Calculated properties

Within PET-OMat-S (machine-learned potential), orthorhombic ordered Ba0.5Sr0.5ZrO3 [Amm2] is found to have a cell volume (20 atoms) of 297.4 Å³. trigonal Ge5Si [P3m1] was studied in rSCAN, where its cell volume (6 atoms) equals 134.2 Å³. Na4In4Po3Te [Cm] was studied in PET-MAD-S 1.6 (machine-learned potential), where its cell volume equals 795.6 Å³, its number of atoms in the cell equals 24 and its volume per atom equals 33.15 Å³. Within MACE-MPA-0 (machine-learned potential), trigonal HfO6SiZr [P3m1] is found to have a conventional cell volume (9 atoms) of 90.88 Å³. Within PET-OMAD-S (machine-learned potential), PbSn3TeSe3 [Amm2] is found to have a unit cell volume of 452.5 Å³, a number of formula units Z of 2 and a volume per atom of 28.28 Å³. rhombohedral Al2GaLuO6 [R3m] was studied in PBEsol, where its unit cell volume (hexagonal axes) equals 315.5 Å³, its number of atoms in the cell equals 30 and its volume per atom equals 10.52 Å³. Within r2SCAN, orthorhombic H2Li2N2Zn [Pbcn] is found to have a volume of the unit cell of 237.4 Å³ and a number of formula units Z of 4. tetragonal CaLa2Zn3 [P4/mmm] was studied in N12, where its cell volume V (6 atoms) equals 152.8 Å³ and its volume per atom equals 25.46 Å³. hexagonal N2TiW [P-6m2] was studied in r2SCAN, where its cell volume equals 120.0 Å³ and its number of atoms in the cell equals 12. hexagonal C2RhSTi4 [P-6m2] was studied in r2SCAN, where its volume of the unit cell (Z = 1) equals 100.4 Å³ and its volume per atom equals 12.55 Å³. rhombohedral Sb2Se2Te [R3m] was studied in r2SCAN+rVV10, where its unit cell volume (hexagonal axes) equals 435.5 Å³ and its number of formula units Z equals 3. orthorhombic K3NbSe2Te2 [Fmm2] was studied in PBEsol, where its unit cell volume (32 atoms) equals 1116 Å³. Ni5AsTe2 [I4/mmm] was studied in r2SCAN+rVV10, where its unit cell volume equals 258.1 Å³ and its number of atoms in the cell equals 16. Within r2SCAN+D3, Ba2TiO4 [P21/c] is found to have a volume of the conventional unit cell of 490.8 Å³, a number of atoms in the cell of 28 and a volume per atom of 17.53 Å³. Within r2SCAN, γ-CMo [P-6m2] is found to have a unit cell volume (Z = 1) of 20.68 Å³. hexagonal GeMnTa [P-62m] was studied in r2SCAN (remark: doubtful), where its unit cell volume equals 136.6 Å³ and its number of atoms in the cell equals 9.